{"formula": "C2H7N4SBr", "sg": "P-1", "xc": "r2SCAN+rVV10", "remark": "without LO-TO splitting", "top zone-centre optical mode [cm⁻¹]": 3544}
{"formula": "Ba2BeP2", "sg": "Ibam", "xc": "r2SCAN+rVV10", "highest phonon frequency ω_max [cm⁻¹]": 455, "frequency of the uppermost LO branch as q → 0 [cm⁻¹]": 454, "average phonon frequency ⟨ω⟩ [cm⁻¹]": 199, "Θ_D from the first moment of the phonon DOS [K]": 382, "maximum phonon gap width Δω_max [cm⁻¹]": 89, "vibrational energy at 0 K [meV atom⁻¹]": 37.1}
{"formula": "C3H3MnNaO6", "sg": "P2_13", "xc": "r2SCAN+U+rVV10 and HSE06", "centre of the most intense infrared absorption band [cm⁻¹]": 1605, "integrated molar absorption coefficient of the strongest IR band [km/mol]": 2803, "total infrared absorption intensity [km/mol]": 6489, "wavenumber of the highest-lying longitudinal polar phonon [cm⁻¹]": 2927}
{"formula": "Mg3Ag4In2", "sg": "P-3m1", "xc": "r²SCAN", "incompressibility [GPa]": 73}
{"formula": "Zr2GaSb", "sg": "P2_1/m", "xc": "r²SCAN", "distance between the nearest zirconium and gallium atoms [Å]": 2.71, "distance between the nearest gallium and antimony atoms [Å]": 2.79}
{"formula": "Cs4MnAs2S8", "sg": "P-1", "xc": "r2SCAN+rVV10", "E above hull [meV atom⁻¹]": 5, "E_coh [eV atom⁻¹]": 3.45, "crystallographic density D_x [g/cm³]": 3.57}
{"formula": "RuTa2(P2O7)3", "sg": "P2_1/c", "xc": "r²SCAN", "O 2p electron count per atom (filled states)": 4.7, "DOS-weighted average of E − E_VBM over occupied O 2p states [eV]": -6.62}
{"formula": "Mn2Fe3Ga3", "sg": "Pmmm", "xc": "r²SCAN", "max. atomic moment [Bohr magnetons]": 3.16, "saturation magnetization [T]": 1.52, "unsigned degree of spin polarisation at E_F [%]": 19, "energetic preference for ferromagnetism over the lowest-lying alternative ordering [meV per magnetic atom]": 34}
{"formula": "2H delafossite CuCrO2", "xc": "r2SCAN+U", "G-modulus [GPa]": 57, "Young's modulus of elasticity [GPa]": 155}
{"formula": "Sr3RhBi", "sg": "C2/m", "xc": "r2SCAN+rVV10", "magnetization M [Bohr magnetons per atom]": 0.00}
{"formula": "Ag2P2O7", "sg": "C2/m", "xc": "r²SCAN", "lowest zone-centre optic mode frequency (negative when imaginary) [cm⁻¹]": 58.93}
{"formula": "ZnSnSeTe", "sg": "Amm2", "xc": "SCAN", "remark": "doubtful: it includes the strain energy of another functional's geometry", "ΔE_f [eV atom⁻¹]": -0.08}
{"formula": "Yb(HF)(BF4)2F", "sg": "P2_1/m", "xc": "r²SCAN", "E above hull [meV atom⁻¹]": 0.0, "E_coh [eV atom⁻¹]": 4.99, "crystallographic density D_x [g/cm³]": 4.22, "formation energy E_f calculated with spin–orbit coupling (SOC) [eV atom⁻¹]": -3.171}
{"formula": "Ti3Pt4Bi4", "sg": "I-42m", "xc": "HSE", "lattice parameter a [Å]": 6.330, "length of lattice vector c [Å]": 12.35, "crystallographic density D_x [g/cm³]": 11.81, "avg. NN distance r_NN [Å]": 2.663, "Pt–neighbour distance averaged over the 7 closest atoms [Å]": 2.702}
{"formula": "Zr3Pd12Al", "sg": "P4/mmm", "xc": "r²SCAN", "distance between the nearest palladium and aluminum atoms [Å]": 2.74, "shortest Pd–Pd distance [Å]": 2.74, "distance between the nearest zirconium and palladium atoms [Å]": 2.78}
{"formula": "Ni2.667Zn0.333V2O8", "sg": "Cmce", "case": "random-alloy phase", "xc": "r2SCAN+U", "V/N [A^3/atom]": 10.7}
{"formula": "KSmSe2", "sg": "R-3m", "xc": "r2SCAN+rVV10 and r2SCAN", "centre of the most intense infrared absorption band [cm⁻¹]": 131, "integrated molar absorption coefficient of the strongest IR band [km/mol]": 616, "total infrared absorption intensity [km/mol]": 844, "wavenumber of the highest-lying longitudinal polar phonon [cm⁻¹]": 208}
{"formula": "CuPdRhSe4", "sg": "Imma", "xc": "r²SCAN", "Cu 3d electron count per atom (filled states)": 9.7, "occupied Cu 3d band center relative to the Fermi level [eV]": -2.47, "Pd 4d electron count per atom (filled states)": 8.7, "occupied Pd 4d band center relative to the Fermi level [eV]": -4.00, "Rh 4d electron count per atom (filled states)": 7.9, "occupied Rh 4d band center relative to the Fermi level [eV]": -2.71}
{"formula": "BaIn2Te4", "sg": "Cccm", "xc": "r2SCAN+rVV10", "elastic modulus c11 [GPa]": 56.8, "elastic modulus c12 [GPa]": 14.8, "elastic modulus c13 [GPa]": 12.6, "elastic modulus c22 [GPa]": 41.0, "elastic modulus c23 [GPa]": 11.8, "elastic modulus c33 [GPa]": 40.7}
{"formula": "PbLaO", "sg": "P4/nmm", "xc": "r²SCAN", "density of states at the Fermi level with spin-orbit coupling [per eV per atom]": 0.26}
{"formula": "Ce3Pd3Bi4", "sg": "I-43d", "xc": "r2SCAN+rVV10", "distance between the nearest palladium and bismuth atoms [Å]": 2.81, "distance between the nearest cerium and palladium atoms [Å]": 3.07}
{"formula": "bixbyite In2O3", "case": "H-Hf pair (H_i–Hf_In)", "xc": "HSE", "E_b (Fermi level at the host's own trapped hole's level, isolated defects minus complex) [eV]": -0.33, "E_b (Fermi level in the middle of the gap, isolated defects minus complex) [eV]": -0.33, "E_b (Fermi level at the conduction band minimum, isolated defects minus complex) [eV]": -0.33, "E_b (neutral defects, isolated defects minus complex) [eV]": -0.33}
{"formula": "CrP2", "sg": "P-6m2", "xc": "r²SCAN", "crystallographic density D_x [g/cm³]": 4.388, "avg. NN distance r_NN [Å]": 2.212, "lattice parameter a [Å]": 3.198, "length of lattice vector c [Å]": 4.869, "mean radius of the first coordination shell around the phosphorus site [Å]": 2.175}
{"formula": "Na3Pu2TiS6", "sg": "C2/m", "xc": "r²SCAN", "Pu local moment [Bohr magnetons]": 4.71, "Ti local moment [Bohr magnetons]": 0.86}
{"formula": "Mn4Pd3Ni", "sg": "I4/mmm", "case": "lattice fixed to that of Mn4Co3Ni", "xc": "HSE", "DOS within ~0.2 eV of E_F [states/eV per atom]": 0.299, "near-E_F spin polarization [%]": -29.91, "largest on-site spin moment [Bohr magnetons]": 4.041}
{"formula": "Zn2SnSe4", "sg": "I-4", "xc": "r2SCAN+rVV10", "G-modulus [GPa]": 24.1, "Young's modulus of elasticity [GPa]": 60.9, "Poisson's ratio": 0.26, "crystallographic density D_x [g/cm³]": 5.35, "inverse volume compressibility [GPa]": 43.2, "A_U": 1.1}
{"formula": "Zn6Al", "sg": "P4/nbm", "xc": "r²SCAN", "crystallographic density D_x [g/cm³]": 6.40}
{"formula": "CrPd6Au5", "sg": "Immm", "xc": "r²SCAN", "V/N [A^3/atom]": 15.9}
{"formula": "KRbPdH2", "sg": "Cmcm", "xc": "HSE", "calculated E_gap [eV]": 1.67}
{"formula": "tetragonal LaOCl", "sg": "P4/nmm", "case": "holes", "xc": "r2SCAN+SOC", "Seebeck coefficient at 900 K and a carrier concentration of 1e+18 cm⁻³ [μV K⁻¹]": 865, "Seebeck coefficient at 900 K and a carrier concentration of 1e+19 cm⁻³ [μV K⁻¹]": 667, "Seebeck coefficient at 900 K and a carrier concentration of 1e+20 cm⁻³ [μV K⁻¹]": 468, "Seebeck coefficient at 900 K and a carrier concentration of 1e+21 cm⁻³ [μV K⁻¹]": 272}
{"formula": "SrGa2Si2O8", "sg": "P2_1/c", "case": "Si monovacancy, 4e site, x = 0.45, y = 0.7, z = 0.06, in the growth limit that most favours the defect", "xc": "r2SCAN with HSE06 band edges", "defect formation energy E^f for a mid-gap Fermi level [eV]": 6.08}
{"formula": "SrMgPt4", "sg": "F-43m", "xc": "r²SCAN", "mean Sr Bader volume [Å³]": 16.0, "mean Mg Bader volume [Å³]": 7.1, "mean Pt Bader volume [Å³]": 22.1}